Within r²SCAN+rVV10, LiLu5Se8 (P-1, triclinic) is found to have a unit cell volume of 352.9 Å³ and a number of formula units Z of 1.
Within PBE+U, HgInNiO4 (Imma, orthorhombic) is found to have a unit cell volume of 372.7 Å³ and a number of formula units Z of 4.